First-principles data

| Crystal | Space group | Theory | Result |
|---|---|---|---|
| Li2Cu2SeTe | P-6m2 | PET-MAD-S 1.6 (machine-learned potential) | volume of the unit cell 112.2 Å³; number of atoms in the cell 6 |
| TiNi5Ge | I4mm | r2SCAN | unit cell volume (84 atoms) 965.2 Å³ |